formula & space group & theory & result \\
\hline
Ge$_{2}$LaRh & Immm & r2SCAN & lanthanum 5d density of states at the Fermi energy per eV per lanthanum atom 0.40; lanthanum 4f density of states at the Fermi energy per eV per lanthanum atom 0.060; rhodium 4d density of states at the Fermi energy per eV per rhodium atom 0.35; germanium 4s density of states at the Fermi energy per eV per germanium atom 0.019; germanium 4p density of states at the Fermi energy per eV per germanium atom 0.26 \\
N$_{3}$Nb$_{2}$ & Pnma & r2SCAN & niobium 4d density of states at the Fermi energy per eV per niobium atom 0.39; nitrogen 2p density of states at the Fermi energy per eV per nitrogen atom 0.11 \\
Al$_{2}$O$_{9}$Sr$_{3}$Zr & P$\bar{3}$m1 & r2SCAN & strontium 4d density of states at the Fermi energy per eV per strontium atom 0.035; aluminum 3p density of states at the Fermi energy per eV per aluminum atom 0.006; zirconium 4d density of states at the Fermi energy per eV per zirconium atom 0.017; oxygen 2p density of states at the Fermi energy per eV per oxygen atom 0.48 \\
AuCu$_{6}$Zn$_{5}$ & Immm & r2SCAN & copper 3d density of states at the Fermi energy per eV per copper atom 0.075; gold 5d density of states at the Fermi energy per eV per gold atom 0.067; zinc 3d density of states at the Fermi energy per eV per zinc atom 0.007 \\
AuLa$_{2}$Zn$_{7}$ & P$\bar{4}$m2 & r2SCAN & lanthanum 5d density of states at the Fermi energy per eV per lanthanum atom 1.95; lanthanum 4f density of states at the Fermi energy per eV per lanthanum atom 0.12; gold 5d density of states at the Fermi energy per eV per gold atom 0.097; zinc 3d density of states at the Fermi energy per eV per zinc atom 0.013 \\
IrMgNd$_{4}$ & F$\bar{4}$3m & r2SCAN & neodymium 5d density of states at the Fermi energy per eV per neodymium atom 0.86; iridium 5d density of states at the Fermi energy per eV per iridium atom 0.18 \\
La$_{4}$Mg$_{3}$Pd & P4/mmm & r2SCAN & lanthanum 5d density of states at the Fermi energy per eV per lanthanum atom 1.29; lanthanum 4f density of states at the Fermi energy per eV per lanthanum atom 0.11; palladium 4d density of states at the Fermi energy per eV per palladium atom 0.15 \\
Al$_{4}$Co$_{5}$Mg & P4/mmm & r2SCAN & cobalt 3d density of states at the Fermi energy per eV per cobalt atom 0.32; aluminum 3p density of states at the Fermi energy per eV per aluminum atom 0.086 \\
Ac$_{3}$Cu$_{2}$CmO$_{8}$ & P4mm & r2SCAN+U & copper 3d density of states at the Fermi energy per eV per copper atom 0.15; actinium 6d density of states at the Fermi energy per eV per actinium atom 0.007; actinium 5f density of states at the Fermi energy per eV per actinium atom 0.006; curium 6d projected DOS at the Fermi energy per eV per curium atom 0.047; curium 5f projected DOS at the Fermi energy per eV per curium atom 1.32; oxygen 2p density of states at the Fermi energy per eV per oxygen atom 0.12 \\
Ge$_{2}$RhY$_{2}$ & C2/m & r2SCAN & yttrium 4d density of states at the Fermi energy per eV per yttrium atom 0.50; rhodium 4d density of states at the Fermi energy per eV per rhodium atom 0.42; germanium 4s density of states at the Fermi energy per eV per germanium atom 0.012; germanium 4p density of states at the Fermi energy per eV per germanium atom 0.23 \\
RbCd4As2P & R-3m & r2SCAN+rVV10 & cadmium 4d density of states at the Fermi energy per eV per cadmium atom 0.002; arsenic 4s density of states at the Fermi energy per eV per arsenic atom 0.00; arsenic 4p density of states at the Fermi energy per eV per arsenic atom 0.072; phosphorus 3p density of states at the Fermi energy per eV per phosphorus atom 0.019 \\
Au$_{8}$MnZn$_{5}$ & I$\bar{4}$ & r2SCAN & manganese 3d density of states at the Fermi energy per eV per manganese atom 0.33; gold 5d density of states at the Fermi energy per eV per gold atom 0.055; zinc 3d density of states at the Fermi energy per eV per zinc atom 0.006 \\
GaMn$_{3}$ & P4mm & r2SCAN & manganese 3d density of states at the Fermi energy per eV per manganese atom 0.76; gallium 4s density of states at the Fermi energy per eV per gallium atom 0.030; gallium 4p density of states at the Fermi energy per eV per gallium atom 0.29 \\
TiZn2Al & P4/mmm & r2SCAN & titanium 3d density of states at the Fermi energy per eV per titanium atom 1.02; zinc 3d density of states at the Fermi energy per eV per zinc atom 0.012; aluminum 3p density of states at the Fermi energy per eV per aluminum atom 0.15 \\
HfIn$_{2}$Sc & Cmmm & r2SCAN & scandium 3d density of states at the Fermi energy per eV per scandium atom 0.65; hafnium 5d density of states at the Fermi energy per eV per hafnium atom 0.86; indium 5s density of states at the Fermi energy per eV per indium atom 0.024; indium 5p density of states at the Fermi energy per eV per indium atom 0.18 \\
Ca3Rh2Zn & R-3c & r2SCAN & calcium 3d density of states at the Fermi energy per eV per calcium atom 0.24; rhodium 4d density of states at the Fermi energy per eV per rhodium atom 0.32; zinc 3d density of states at the Fermi energy per eV per zinc atom 0.009 \\
HfIrRuTi & F$\bar{4}$3m & r2SCAN & hafnium 5d density of states at the Fermi energy per eV per hafnium atom 0.39; titanium 3d density of states at the Fermi energy per eV per titanium atom 1.09; ruthenium 4d density of states at the Fermi energy per eV per ruthenium atom 0.71; iridium 5d density of states at the Fermi energy per eV per iridium atom 0.59 \\
Al$_{3}$CuPd$_{2}$Zr$_{3}$ & P$\bar{6}$2m & r2SCAN & zirconium 4d density of states at the Fermi energy per eV per zirconium atom 0.90; palladium 4d density of states at the Fermi energy per eV per palladium atom 0.24; copper 3d density of states at the Fermi energy per eV per copper atom 0.11; aluminum 3p density of states at the Fermi energy per eV per aluminum atom 0.21 \\
Ag6Ga8Sn & R-3 & r2SCAN & silver 4d density of states at the Fermi energy per eV per silver atom 0.058; gallium 4s density of states at the Fermi energy per eV per gallium atom 0.11; gallium 4p density of states at the Fermi energy per eV per gallium atom 0.33; tin 5s density of states at the Fermi energy per eV per tin atom 0.078; tin 5p density of states at the Fermi energy per eV per tin atom 0.63 \\
B$_{2}$CoV & Pnma & r2SCAN & vanadium 3d density of states at the Fermi energy per eV per vanadium atom 1.12; cobalt 3d density of states at the Fermi energy per eV per cobalt atom 0.95; boron 2p density of states at the Fermi energy per eV per boron atom 0.10 \\
Cu$_{2}$PtSc$_{3}$ & P$\bar{3}$m1 & r2SCAN & scandium 3d density of states at the Fermi energy per eV per scandium atom 0.70; platinum 5d density of states at the Fermi energy per eV per platinum atom 0.18; copper 3d density of states at the Fermi energy per eV per copper atom 0.12 \\
MnMoN$_{4}$Rb$_{2}$ & C2 & r2SCAN & manganese 3d density of states at the Fermi energy per eV per manganese atom 0.37; molybdenum 4d density of states at the Fermi energy per eV per molybdenum atom 0.15; nitrogen 2p density of states at the Fermi energy per eV per nitrogen atom 0.086 \\
SrAcZn2 & Fm-3m & r2SCAN & strontium 4d density of states at the Fermi energy per eV per strontium atom 0.40; actinium 6d density of states at the Fermi energy per eV per actinium atom 0.95; actinium 5f density of states at the Fermi energy per eV per actinium atom 0.21; zinc 3d density of states at the Fermi energy per eV per zinc atom 0.007 \\
Chevrel-phase LaMo$_{6}$S$_{8}$ & - & r2SCAN & lanthanum 5d density of states at the Fermi energy per eV per lanthanum atom 0.15; lanthanum 4f density of states at the Fermi energy per eV per lanthanum atom 0.068; molybdenum 4d density of states at the Fermi energy per eV per molybdenum atom 0.78; sulfur 3p density of states at the Fermi energy per eV per sulfur atom 0.21 \\
As$_{3}$BaMo$_{3}$ & P6$_{3}$/m & r2SCAN & barium 5d density of states at the Fermi energy per eV per barium atom 0.22; molybdenum 4d density of states at the Fermi energy per eV per molybdenum atom 0.80; arsenic 4s density of states at the Fermi energy per eV per arsenic atom 0.009; arsenic 4p density of states at the Fermi energy per eV per arsenic atom 0.49 \\
Hf6NS & R-3 & r2SCAN & hafnium 5d density of states at the Fermi energy per eV per hafnium atom 0.44; nitrogen 2p density of states at the Fermi energy per eV per nitrogen atom 0.063; sulfur 3p density of states at the Fermi energy per eV per sulfur atom 0.034 \\
GeRuSc$_{2}$ & P4/mmm & r2SCAN & scandium 3d density of states at the Fermi energy per eV per scandium atom 0.33; ruthenium 4d density of states at the Fermi energy per eV per ruthenium atom 0.56; germanium 4s density of states at the Fermi energy per eV per germanium atom 0.059; germanium 4p density of states at the Fermi energy per eV per germanium atom 0.21 \\
C$_{2}$Hf$_{6}$N$_{3}$ & P$\bar{3}$1m & r2SCAN & hafnium 5d density of states at the Fermi energy per eV per hafnium atom 0.36; carbon 2p density of states at the Fermi energy per eV per carbon atom 0.054; nitrogen 2p density of states at the Fermi energy per eV per nitrogen atom 0.084 \\
Br$_{6}$K$_{2}$SnTl & P2$_{1}$/c & r2SCAN+rVV10 & thallium 6s density of states at the Fermi energy per eV per thallium atom 0.034; thallium 6p density of states at the Fermi energy per eV per thallium atom 0.067; tin 5s density of states at the Fermi energy per eV per tin atom 0.56; tin 5p density of states at the Fermi energy per eV per tin atom 0.005; bromine 4p density of states at the Fermi energy per eV per bromine atom 0.16 \\
Co$_{8}$W & I4/mmm & r2SCAN & tungsten 5d density of states at the Fermi energy per eV per tungsten atom 1.24; cobalt 3d density of states at the Fermi energy per eV per cobalt atom 0.85 \\
Ag$_{2}$NbZn$_{3}$ & P4/mmm & r2SCAN & niobium 4d density of states at the Fermi energy per eV per niobium atom 1.06; silver 4d density of states at the Fermi energy per eV per silver atom 0.038; zinc 3d density of states at the Fermi energy per eV per zinc atom 0.012 \\
Ag$_{2}$FPd & P$\bar{6}$m2 & r2SCAN & palladium 4d density of states at the Fermi energy per eV per palladium atom 0.82; silver 4d density of states at the Fermi energy per eV per silver atom 0.031; fluorine 2p density of states at the Fermi energy per eV per fluorine atom 0.033 \\